r2SCAN+U predicts that FeInF6 (R-3) (at 300 K) has a lattice thermal conductivity along the a axis of 4.5 W/(m K), a κ_lat (b axis) of 4.5 W/(m K) and a lattice thermal conductivity along [001] of 6.4 W/(m K).

r2SCAN predicts that GaCrS3 (C2/c) (at 600 K) has a lattice thermal conductivity along the a axis of 2.8 W/(m K), a κ_lat (b axis) of 3.4 W/(m K) and a lattice thermal conductivity along [001] of 4.4 W/(m K).

r2SCAN predicts that FePt2O6 (P-31m) (at 600 K) (remark: metallic, and in good metals electrons carry most of the heat; the lattice part leaves out scattering by electrons, so may be too high) has a lattice thermal conductivity along the a axis of 5.3 W/(m K), a κ_lat (b axis) of 5.3 W/(m K) and a lattice thermal conductivity along [001] of 3.1 W/(m K).

r2SCAN predicts that CaGa2S4 (Cccm) (at 600 K) has a lattice thermal conductivity along the a axis of 2.7 W/(m K), a κ_lat (b axis) of 1.0 W/(m K) and a lattice thermal conductivity along [001] of 1.0 W/(m K).

r2SCAN gives ordered Hf0.5Zr0.5O2 (I41md, #109) (for T = 300 K) a lattice thermal conductivity of 15 W/(m K), a lattice thermal conductivity κ_pure of isotopically pure material of 15 W/(m K), a κL at 100 nm grain size of 9.3 W/(m K), a lattice thermal diffusivity of 6.0 mm²/s, a constant-volume heat capacity of 2.52 MJ/(m³ K) and a heat-capacity-weighted mean anharmonic linewidth relative to frequency (%) of 1.7.

r2SCAN predicts that HNa2O4P (P21/c, #14) (for T = 300 K) has a lattice thermal conductivity along the a axis of 1.1 W/(m K), a κ_lat (b axis) of 2.0 W/(m K) and a lattice thermal conductivity along [001] of 1.2 W/(m K).

r2SCAN gives CuScZrS4 (Imma) (at 300 K) a lattice thermal conductivity along the a axis of 5.6 W/(m K), a κ_lat (b axis) of 5.2 W/(m K) and a lattice thermal conductivity along [001] of 4.8 W/(m K).

r2SCAN gives Sr4PtO6 (R-3c) (at 300 K) a lattice thermal conductivity of 3.7 W/(m K), a lattice thermal conductivity κ_pure of isotopically pure material of 3.7 W/(m K), a κL at 100 nm grain size of 2.8 W/(m K), a lattice thermal diffusivity of 1.6 mm²/s, a constant-volume heat capacity of 2.35 MJ/(m³ K) and a heat-capacity-weighted mean anharmonic linewidth relative to frequency (%) of 1.9.

r2SCAN+U gives NiO10P2V2 (P21/c, #14) (for T = 300 K) a lattice thermal conductivity of 5.3 W/(m K), a lattice thermal conductivity κ_pure of isotopically pure material of 5.3 W/(m K), a κL at 100 nm grain size of 3.7 W/(m K), a lattice thermal diffusivity of 2.2 mm²/s, a constant-volume heat capacity of 2.44 MJ/(m³ K) and a heat-capacity-weighted mean anharmonic linewidth relative to frequency (%) of 1.7.

r2SCAN predicts that Al5P3Se3 (Pmm2, #25) (for T = 600 K) has a lattice thermal conductivity along the a axis of 11 W/(m K), a κ_lat (b axis) of 4.5 W/(m K) and a lattice thermal conductivity along [001] of 5.5 W/(m K).

r2SCAN predicts that CuAu-type In0.5Ga0.5P (for T = 300 K) has a lattice thermal conductivity along the a axis of 63 W/(m K), a κ_lat (b axis) of 63 W/(m K) and a lattice thermal conductivity along [001] of 53 W/(m K).

r2SCAN predicts that AuInS (P21/c, #14) (for T = 600 K) has a lattice thermal conductivity of 3.4 W/(m K), a lattice thermal conductivity κ_pure of isotopically pure material of 3.4 W/(m K), a κL at 100 nm grain size of 2.2 W/(m K), a lattice thermal diffusivity of 2.0 mm²/s, a constant-volume heat capacity of 1.76 MJ/(m³ K) and a heat-capacity-weighted mean anharmonic linewidth relative to frequency (%) of 2.3.

r2SCAN gives AlNiS7Sm3 (P63, #173) (for T = 600 K) a lattice thermal conductivity along the a axis of 0.85 W/(m K), a κ_lat (b axis) of 0.85 W/(m K) and a lattice thermal conductivity along [001] of 1.3 W/(m K).

r2SCAN+rVV10 gives RhSbSe4 (C2/m, #12) (for T = 300 K) a lattice thermal conductivity along the a axis of 2.6 W/(m K), a κ_lat (b axis) of 24 W/(m K) and a lattice thermal conductivity along [001] of 21 W/(m K).

r2SCAN+U gives α-CoO6V2 (for T = 600 K) a lattice thermal conductivity along the a axis of 2.4 W/(m K), a κ_lat (b axis) of 4.1 W/(m K) and a lattice thermal conductivity along [001] of 2.4 W/(m K).

r2SCAN gives DyMoO4F (P21/c) (at 600 K) a lattice thermal conductivity along the a axis of 1.5 W/(m K), a κ_lat (b axis) of 1.4 W/(m K) and a lattice thermal conductivity along [001] of 1.6 W/(m K).